Calculated properties

trigonal Ir$_{3}$ZnGa$_{2}$ in P$\bar{3}$m1
functional: revTPSS
total magnetic moment: 0.00 μB/formula unit

AlTa3N6 in C2/m
functional: r2SCAN+rVV10
total magnetic moment: 0.00 μB/formula unit

Be2AlVO6 in Cm
functional: DFT-r2SCAN
total magnetic moment: 0.00 μB/formula unit

rhombohedral LiSc$_{6}$RhBr$_{12}$ in R$\bar{3}$
functional: DFT-r2SCAN
total magnetic moment: 0.00 μB/formula unit

orthorhombic CsCuCl$_{2}$Br in Cmcm
functional: DFT-r2SCAN
remark: another spin order may be lower
total magnetic moment: 1.0 μB/formula unit

tetragonal Cs$_{2}$SiH$_{2}$Cl$_{4}$ in I4/mmm
functional: r2SCAN+rVV10
total magnetic moment: 0.00 μB/formula unit

monoclinic CaVGeO$_{5}$ in C2/c
functional: DFT-r2SCAN
remark: other calculations of this phase find no net moment
total magnetic moment: 1.00 μB/formula unit

orthorhombic BaFeAl$_{4}$ in Pmma
functional: DFT-r2SCAN
total magnetic moment: 0.00 μB/formula unit